Compound, Space group, Functional, Result
In2NAs, P-4m2, MACE-MPA-0 (machine-learned potential), volume of the conventional unit cell (4 atoms) 87.29 Å³; volume per atom 21.82 Å³
FeSn₂Ge, "Cmce, orthorhombic", r²SCAN, volume of the conventional unit cell (Z = 8) 661.8 Å³; volume per atom 20.68 Å³
BaZn3Si, R3m, HSE06, "volume of the conventional unit cell (hexagonal axes, Z = 3) 355.5 Å³; volume per atom 23.70 Å³"
Pd₃Au₃Sn₂, "Pmm2, orthorhombic", PBEsol, volume of the conventional unit cell 135.5 Å³; number of formula units Z 1; volume per atom 16.94 Å³
Sb₂O₃, "Fdd2, orthorhombic", PET-OMAD-S (machine-learned potential), volume of the conventional unit cell (Z = 8) 922.6 Å³
Ba₂AlNbO₆, "P4/mmm, tetragonal", PBE, volume of the conventional unit cell (10 atoms) 132.2 Å³
Cd₄Pb₂S₃Se₃, "P3m1, trigonal", LDA, volume of the conventional unit cell (12 atoms) 342.8 Å³
Cs₂KTlF₆, "Fm-3m, cubic", r²SCAN, volume of the conventional unit cell 829.2 Å³; number of formula units Z 4